According to r2SCAN+rVV10, I-42d ZnSnP2 (100)/I-42d ZnSnAs2 (100), fit 2 has a minimum atom–atom separation across the interface of 2.33 Å.

At the r2SCAN+rVV10 level, Pnma IrGe(001) on Cm InGa3N4(010) [wurtzite (11-20)] shows a closest atomic contact across the interface of 1.91 Å and an interfacial dipole of 0.14 eV.

According to r2SCAN+rVV10, Pm-3m YZn(110) on P-3m1 CaO2H2(0001) has a closest atomic contact across the interface of 1.74 Å and an interfacial dipole of 3.19 eV.

At the r2SCAN+rVV10 level, R-3m Bi (01-12)/Fm-3m MgO (100) shows a closest atomic contact across the interface of 3.43 Å and an interfacial dipole of 0.28 eV.

According to r2SCAN+rVV10, Pm-3m FeNi3 (110)/P6/mmm Li3N (10-10) has a closest atomic contact across the interface of 2.10 Å and an interfacial dipole of 2.83 eV.

At the r2SCAN+rVV10 level, Pm-3m FeNi3 (110)/P63mc AlN (11-20) shows a closest atomic contact across the interface of 1.97 Å and an interfacial dipole of 0.04 eV.

According to r2SCAN+rVV10, Pm-3m ScAl3 (110)/P3221 SiO2 (01-11) has a closest atomic contact across the interface of 1.79 Å.

According to r2SCAN+rVV10, Fm-3m Cu (111)/P21/c GeS2 (001) has a closest atomic contact across the interface of 2.20 Å and an interfacial dipole of -0.169 eV.

At the r2SCAN+rVV10 level, Fm-3m TbTe (100)/I4/mmm Ba2ZrS4 (001) shows a closest atomic contact across the interface of 2.63 Å and an interfacial dipole of 0.45 eV.

At the r2SCAN+rVV10 level, P42/mnm TaO2(100) on R-3m YOF(0001) shows a closest atomic contact across the interface of 2.03 Å and an interfacial dipole of 1.43 eV.

According to r2SCAN+rVV10, Pmmn Cu3Ge (001)/P-3m1 HfSe2 (0001), fit 2 has a closest atomic contact across the interface of 2.57 Å and an interfacial dipole of -0.363 eV.

According to r2SCAN+rVV10, Fm-3m Cu (111)/Cmce Ba2PdF6 (111), fit 2 has a closest atomic contact across the interface of 2.09 Å and an interfacial dipole of 2.12 eV.

According to r2SCAN+rVV10, P4/mmm PdHg (111)/R3m Ga3PO7 (11-20) has a closest atomic contact across the interface of 2.21 Å and an interfacial dipole of -1.03 eV.

At the r2SCAN+rVV10 level, P63mc MoN (10-10)/I-43m Li3NbO4 (100) shows a closest atomic contact across the interface of 1.91 Å and an interfacial dipole of 1.54 eV.

At the r2SCAN+rVV10 level, Pn-3m SiC2N4 (111)/P3121 GaAsO4 (0001) shows a closest atomic contact across the interface of 1.63 Å.

At the r2SCAN+rVV10 level, P-3m1 Ta2C (0001)/I-42m Cu2ZnGeS4 (001) shows a closest atomic contact across the interface of 2.44 Å and an interfacial dipole of 0.309 eV.

At the r2SCAN+rVV10 level, I41md NbP (001)/I4/mcm Ir3Si (001) shows a closest atomic contact across the interface of 2.60 Å.

At the r2SCAN+rVV10 level, Pm-3m MgAu(100) on P21/m TiS3(001) shows a closest atomic contact across the interface of 2.42 Å and an interfacial dipole of -1.72 eV.

According to r2SCAN+rVV10, Fm-3m TiC (100)/Fm-3m SrS (100) has a closest atomic contact across the interface of 2.82 Å and an interfacial dipole of 1.06 eV.

According to r2SCAN+rVV10, P-4m2 HgCdTe2(001) [zincblende (100)] on P-4m2 InGaSb2(001) [zincblende (100)], fit 2 has a minimum atom–atom separation across the interface of 2.75 Å.

At the r2SCAN+rVV10 level, P63/mmc NiAs (10-10)/Fm-3m BaS (100) shows a closest atomic contact across the interface of 2.44 Å and an interfacial dipole of 1.63 eV.

According to r2SCAN+rVV10, R-3m NaHoS2 (10-14)/Fd-3m Si (100) has a closest atomic contact across the interface of 2.27 Å.

According to r2SCAN+rVV10, Fm-3m Co2FeAl (110)/Fd-3m Mg2GeO4 (110) has a closest atomic contact across the interface of 1.83 Å.

At the r2SCAN+rVV10 level, Pm-3m FeNi3 (111)/P63/mmc Al5C3N (0001) shows a closest atomic contact across the interface of 2.19 Å and an interfacial dipole of 1.87 eV.

According to r2SCAN+rVV10, P63/mmc Ti2GaN (0001)/Pn-3m Cu2O (111) has a closest atomic contact across the interface of 1.96 Å and an interfacial dipole of 0.41 eV.

According to r2SCAN+rVV10, Fm-3m Al(100) on Fm-3m CaS(100) has a closest atomic contact across the interface of 2.72 Å and an interfacial dipole of 1.58 eV.

According to r2SCAN+rVV10, P-43m Cu3TaTe4(110) on F-43m AlSb(110) has a closest atomic contact across the interface of 2.53 Å.

According to r2SCAN+rVV10, Fm-3m Ac (111)/R-3m B6O (0001) has a closest atomic contact across the interface of 2.69 Å and an interfacial dipole of -1.82 eV.

At the r2SCAN+rVV10 level, Fm-3m Ir (111)/Fm-3m CaO (100) shows a closest atomic contact across the interface of 2.32 Å and an interfacial dipole of 2.93 eV.

According to r2SCAN+rVV10, Fd-3m ScNi2 (111)/P42/mbc SeO2 (100) has a closest atomic contact across the interface of 1.86 Å and an interfacial dipole of -3.07 eV.

According to r2SCAN+rVV10, I4/mcm Mo5Ge3 (110)/P3121 AlAsO4 (01-12) has a closest atomic contact across the interface of 2.23 Å and an interfacial dipole of -1.76 eV.

According to r2SCAN+rVV10, P4/mmm MnPd (001)/Pnma CaZrO3 (010) has a closest atomic contact across the interface of 2.00 Å and an interfacial dipole of 1.72 eV.